Formula	Symmetry	Functional	Remark	Result
HfNi2Sb2Sr	R3m	GGA-PBEsol	-	conventional cell volume (hexagonal axes, 18 atoms) 385.2 Å³; volume per atom 21.40 Å³
Ga5LiS8	C2	r²SCAN+rVV10	-	conventional cell volume 579.3 Å³; number of atoms in the cell 28
Cl3CsSr	P4/mbm	r²SCAN	-	conventional cell volume 355.7 Å³; number of atoms in the cell 10; volume per atom 35.57 Å³
Ca2AuC2	C2/m	GGA-PBE	-	conventional cell volume (10 atoms) 202.6 Å³
GaN5Si3	P2_1	r²SCAN	-	conventional cell volume 194.6 Å³; number of atoms in the cell 18; volume per atom 10.81 Å³
Cu4Se3Tl	P4/mmm	r²SCAN	-	conventional cell volume 155.0 Å³; number of formula units Z 1; volume per atom 19.38 Å³
HfP2S6	Fdd2	GGA-PBEsol	-	conventional cell volume (72 atoms) 1949 Å³
CoNbO4	P2/c	r²SCAN+U	-	conventional cell volume 120.2 Å³; number of atoms in the cell 12
Mg3Se4Te2Zn3	P3m1	r²SCAN	-	conventional cell volume (12 atoms) 318.0 Å³
Be3F2H4	C2	r²SCAN	-	conventional cell volume (Z = 2) 158.9 Å³
Be2S4Se3Zn5	R3m	PET-MAD-S 1.6 (machine-learned potential)	-	conventional cell volume (hexagonal axes, 42 atoms) 813.9 Å³
cubic SeZn	-	LDA	-	conventional cell volume 171.9 Å³; number of formula units Z 4; volume per atom 21.49 Å³
ClFeO4W	P4/nmm	r²SCAN+U+rVV10	-	conventional cell volume (14 atoms) 229.0 Å³; volume per atom 16.36 Å³
Ge3Pb	P-4m2	OFR2	-	conventional cell volume 106.1 Å³; number of formula units Z 1
HgS	P6_3mc	GGA-PBE	-	conventional cell volume 324.1 Å³; number of atoms in the cell 12
AuBa6Hf2O18ScTi2	P3m1	r²SCAN	-	conventional cell volume (30 atoms) 427.2 Å³
AlCV2 MAX phase	-	LAK	-	conventional cell volume (Z = 2) 96.16 Å³
BaK3MgSn	P4/nmm	r²SCAN	-	conventional cell volume 651.1 Å³; number of formula units Z 2; volume per atom 54.26 Å³
Co2Pd	Immm	SevenNet-0 (machine-learned potential)	doubtful: it relaxed to a cell whose proportions differ from the given one's by over 8%	conventional cell volume 77.03 Å³; number of formula units Z 2; volume per atom 12.84 Å³
F6KNaNi	F-43m	PBE+U	-	conventional cell volume (36 atoms) 509.8 Å³
CuAlF4	P-43m	r²SCAN	-	conventional cell volume 81.27 Å³; number of atoms in the cell 6
AgB2H8K	P3m1	GGA-PBEsol	-	conventional cell volume (12 atoms) 152.3 Å³
Zn2TiSnO6	R3	r²SCAN	-	conventional cell volume (hexagonal axes) 326.3 Å³; number of formula units Z 3
Au2TiZn	Fm-3m	GGA-PBEsol	-	conventional cell volume 254.2 Å³; number of formula units Z 4